Q: What does r2SCAN give for the Hf-Au compound Hf5Au (space group P4/mmm)?
A: The volume of the unit cell is 128.2 Å³ and the number of atoms in the cell is 6.

Q: What does r2SCAN give for Ca2Cd2P3 (calcium cadmium phosphide) (space group C2/m)?
A: The unit-cell volume is 627.3 Å³ and the number of atoms in the cell is 28.

Q: What does r2SCAN give for NaPd3Sn2 (space group P6mm)?
A: The cell volume V (6 atoms) is 122.4 Å³.

Task: estimate the r²SCAN+rVV10 result for LiAgIn2Te4 (space group I-4).
Answer: volume of the unit cell (16 atoms) 528.0 Å³

Q: What does r²SCAN+U give for Li4MoO5 (space group Cc)?
A: The cell volume is 350.8 Å³ and the number of formula units Z is 4.

Task: estimate the r²SCAN+rVV10 result for SiTeSe (space group P21/c).
Answer: conventional cell volume 1446 Å³ and number of atoms in the cell 48

Q: What does r2SCAN give for ordered Zr0.5Ti0.5O2 (space group P-4m2)?
A: The unit cell volume (6 atoms) is 63.51 Å³ and the volume per atom is 10.59 Å³.

Q: What does HSE06 give for the Sc-Nb-Al compound ScNb2Al4 (space group I4/mmm)?
A: The unit-cell volume is 248.2 Å³ and the number of atoms in the cell is 14.